First-principles data

1. Co14Ni (P4_2/mnm), Br_{i} defect: r²SCAN (remark: with one Co atom pushed out of its site, with the framework broken) binding energy of one added Br atom -4.72 eV